First-principles data

With r²SCAN+rVV10, we obtain for BeNb4Te2Cl2 (space group I4/mmm, tetragonal) a total magnetization of 0.00 μB per formula unit.
With DFT-r2SCAN, we obtain for LiBePO4 (space group P21/c) a net moment of 0.00 μB/formula unit.
With DFT (LDA), we obtain for Co2CrS4 (cobalt chromium sulfide) (space group P-42m, tetragonal) (remark: doubtful: it relaxed to a cell whose proportions differ from the given one's by over 8%) a magnetic moment of 0.00 μB/formula unit.
Calculations on Ru2CoCu (space group P-6m2) with DFT (LDA) (remark: doubtful; another spin order may be lower) yield a total magnetic moment of 0.78 μB/formula unit.
Calculations on intermetallic Li3OsIr2 (space group P63/mmc, hexagonal) with DFT-r2SCAN yield a magnetic moment of 0.00 μB per formula unit.
Calculations on Mn2CoS5O (space group Cm, monoclinic) with r²SCAN+rVV10 (remark: another spin order may be lower) yield a total magnetic moment per formula unit of 5.3 μB.
With DFT-r2SCAN, we obtain for TlNpO2(CO3) (space group P63/mmc, hexagonal) a magnetic moment of 0.00 μB per formula unit.
With r²SCAN+rVV10, we obtain for Rb3Ce2MgSe6 (rubidium cerium magnesium selenide) (space group C2/m, monoclinic) a magnetic moment of 0.00 μB/formula unit.
Calculations on intermetallic CaCu2Al3 (space group P6/mmm, hexagonal) with DFT-r2SCAN yield a magnetic moment of 0.00 μB/formula unit.
Calculations on ZnIn2HfN4 (space group Pmn21) with r²SCAN+rVV10 yield a magnetic moment of 0.00 μB/formula unit.
Calculations on CuBe2GaS4 (copper beryllium gallium sulfide) (space group I-4, tetragonal) with DFT-r2SCAN yield a total magnetic moment per formula unit of 0.00 μB.
Calculations on intermetallic Pd4Pt4Sn (space group I4/mmm, tetragonal) with r²SCAN+rVV10 yield a net magnetic moment of 0.00 μB per formula unit.
Calculations on intermetallic Zr2Ni2In (space group P4/mbm, tetragonal) with DFT-PBE yield a total spin moment per formula unit of 0.00 μB.
Calculations on rock salt LaSb with DFT-r2SCAN yield a magnetic moment of 0.00 μB/formula unit.
Calculations on Mg3PN (space group Pm-3m) with DFT-r2SCAN yield a net magnetic moment of 0.00 μB/formula unit.
Calculations on intermetallic Fe3Pt (space group P63/mmc, hexagonal) with DFT-r2SCAN yield a magnetic moment of 9.24 μB/formula unit.